crystal, space group, system, experimental value, method, remark, result
zirconium monobromide, "R-3m, No. 166", -, -, r2SCAN + spin-orbit coupling, "The undoped crystal's own electrons and holes change the coefficient by 10 μV/K or more up to 10²⁰ per cm³ at 300 K, up to 10²⁰ at 600 K and up to 10²⁰ at 900 K, and the second set's often at heavier doping and lower temperature too. Those values, of which some even have their sign reversed, hang on the gap, and on giving electrons and holes the same relaxation time. r2SCAN usually makes a gap too narrow. HSE06 gives these bands a gap of 0.13 eV", "undoped conductivity over relaxation time (a, 300 K) 6.4 ×10¹⁸ per Ω m s; undoped conductivity over relaxation time (a, 600 K) 15 ×10¹⁸ per Ω m s; undoped conductivity over relaxation time (a, 900 K) 22 ×10¹⁸ per Ω m s; undoped conductivity over relaxation time (c, 300 K) 0.12 ×10¹⁸ per Ω m s; undoped conductivity over relaxation time (c, 600 K) 0.21 ×10¹⁸ per Ω m s; undoped conductivity over relaxation time (c, 900 K) 0.30 ×10¹⁸ per Ω m s"
Ag2In2TeSe3, "C2, No. 5", -, -, r2SCAN+rVV10, -, elastic constant (C44) 18.0 GPa; elastic constant (C55) 11.2 GPa; elastic constant (C66) 18.8 GPa; elastic constant (C15) -6.0 GPa; elastic constant (C25) 0.2 GPa; elastic constant (C35) 4.2 GPa
Hg0.5Mg0.5S0.5625Se0.4375/Cd0.1875Mg0.8125S0.75Te0.25 heterojunction grown on InP(001), -, -, -, HSE06 + spin-orbit coupling, -, electron barrier from the first layer into the second 1.121 eV; hole barrier from the first layer into the second -0.179 eV; calculated first layer's gap 1.735 eV; calculated second layer's gap 2.677 eV
MnGeF6, P21/c, -, -, hybrid DFT (HSE06), -, sizes of the largest moments within atomic spheres (Mn) 4.30 μB
K3WO3F3, "R3, No. 146", -, -, r2SCAN shifted to the HSE06 gap, -, onset of direct absorption at 1 per μm 6.33 eV; calculated onset above band gap 0.12 eV; onset of direct absorption at 10 per μm 6.42 eV; direct absorption at 589 nm 0.00 per μm; efficiency of an ideal solar cell 0.5 μm thick by direct absorption 0.0 %
NiPdGe(001) surface, "P4/nmm, No. 129", Pd termination above Ge, -, DFT (r2SCAN), -, surface energy 1.2 J/m²
Pt2MnIn, "Pmmn, No. 59", -, -, r2SCAN + spin-orbit coupling, -, magnetic anisotropy constant 4.28 MJ/m³; magnetic anisotropy energy 1.7 meV per magnetic atom
TaNb2Au6, "R-3m, No. 166", -, -, DFT (r2SCAN), without LO-TO splitting, top optical phonon 183 cm⁻¹
alpha-Mg2V2O7, P21/c, "Co on Mg's site, site 4e at 0.15 0.12 0.46, in the growth that favours it most", -, r2SCAN with HSE06 band edges, -, formation energy with Fermi level in mid gap -0.02 eV
Ti2PtPdGa2, "P-6m2, No. 187", under 16 GPa pressure, -, WC, -, volume 14 Å³ per atom
Gd2ICl5, "Pm, No. 6", -, -, r2SCAN+rVV10, -, energy above hull 23 meV/atom; cohesive energy 4.56 eV/atom; density 4.79 g/cm³; formation energy with spin-orbit coupling -2.481 eV/atom
HfPt2Zn3, "P6/mmm, No. 191", -, -, DFT (r2SCAN), -, mean Bader basin volume (Hf) 16.0 Å³; mean Bader basin volume (Pt) 20.3 Å³; mean Bader basin volume (Zn) 12.8 Å³
CsCdMoF6, "Imma, No. 74", -, -, r2SCAN+U shifted to the HSE06 gap, -, onset of direct absorption at 1 per μm 5.24 eV; calculated onset above band gap 1.89 eV; onset of direct absorption at 10 per μm 6.77 eV; direct absorption at 589 nm 0.00 per μm; efficiency of an ideal solar cell 0.5 μm thick by direct absorption 0.0 %
Hg4Se3S, "P-1, No. 2", -, -, HSE12, doubtful: it includes the strain energy of another functional's geometry, energy relative to the Pm order -0.128 meV/atom
Y6Ni2Sb, "Immm, No. 71", -, -, DFT (r2SCAN), -, mean Bader charge (Y) 1.09 e; mean Bader charge (Ni) -2.17 e; mean Bader charge (Sb) -2.21 e
strontium tellurate, "Pbcn, No. 60", -, -, DFT (r2SCAN), -, rms displacement along one axis at 298 K (Sr) 0.098 Å; rms displacement along one axis at 298 K (Te) 0.074 Å; rms displacement along one axis at 298 K (O) 0.102 Å
lanthanum fluoride, "P-3c1, No. 165", -, band gap 10.0 eV (approximate), DFT (r2SCAN), -, calculated least direct gap 7.06 eV
Cs3GaP2, "P2_1/c, No. 14", -, -, r2SCAN+rVV10, -, electron mass (along b) 0.34 m_e; electron mass (at 2° from the normal to the ab plane) 0.37 m_e; electron mass (at 2° from a) 0.57 m_e
defect chalcopyrite mercury thiogallate, "I-4, No. 82", -, -, BLYP, -, energy of formation -0.5 eV per atom
ScMgZrAg, P4mm, -, -, DFT (r2SCAN), -, interband ε2 (3 eV) 8.8; interband ε2 (5 eV) 4.2
Al10Si2O19, Pm, -, -, DFT (r2SCAN), signs depend on the cell's orientation, piezoelectric strain coefficient (d11) 1.1 pC/N; piezoelectric strain coefficient (d12) 0.4 pC/N; piezoelectric strain coefficient (d13) -1.5 pC/N; piezoelectric strain coefficient (d15) 0.1 pC/N; piezoelectric strain coefficient (d24) -1.8 pC/N; piezoelectric strain coefficient (d26) 1.1 pC/N
SrMo2O5(SeO3)2, P-1, -, -, hybrid DFT (HSE06), -, calculated layer band gap 4.21 eV
RbCoH4, C2/m, -, -, DFT (r2SCAN), -, r2SCAN gap without the coupling 0.55 eV
NbNi2Al3, "P4/mmm, No. 123", -, -, DFT (PBEsol), -, density of states within about 0.4 eV of the Fermi level 0.432 states/eV per atom
lutetium oxybromide, "P4/nmm, No. 129", T/K = 300, -, r2SCAN+rVV10, -, lattice thermal conductivity (a) 7.7 W/(m K); lattice thermal conductivity (b) 7.7 W/(m K); lattice thermal conductivity (c) 0.74 W/(m K)
Ba4Sb3AsO14, "C2/m, No. 12", -, -, r2SCAN+D3(BJ), -, mean electronic relative permittivity 4.094; long-wavelength refractive index (mean over directions) 2.023
RbMnAuCl6, "C2, No. 5", -, -, r2SCAN+U+rVV10, -, hole mass (at 17° from the normal to the ab plane) 15 m_e; hole mass (along b) 30 m_e
BaNi3V2O8(OH)2, R-3m, -, -, r2SCAN+U, -, mean Bader charge (Ba) 1.70 e; mean Bader charge (Ni) 1.38 e; mean Bader charge (V) 2.27 e; mean Bader charge (O) -1.16 e; mean Bader charge (H) 0.64 e
Rb2NdTbS4, "P2/m, No. 10", -, -, r2SCAN+rVV10, -, energy of formation -2.2 eV per atom
IrPd5, "P-6m2, No. 187", -, -, DFT (r2SCAN), -, plasma frequency 5.83 eV; rms Fermi velocity 3.96 ×10⁵ m/s; resistivity times mean free path 6.82 ×10⁻¹⁶ Ω m²; lowest plasma frequency 4.57 eV; highest plasma frequency 6.36 eV; resistivity times mean free path along best axis 5.58 ×10⁻¹⁶ Ω m²
NdMn2Si2, I4/mmm, -, -, DFT (r2SCAN), -, mean Bader basin volume (Nd) 19.4 Å³; mean Bader basin volume (Mn) 13.9 Å³; mean Bader basin volume (Si) 20.8 Å³
Zr5Sn2Si, "I4/mcm, No. 140", interstitial oxygen atom (O_i), -, DFT (r2SCAN), -, binding energy of one added O atom 4.69 eV; volume that one added O atom takes up 9.2 Å³; change of the cell's net moment with one O atom added 0.37 μB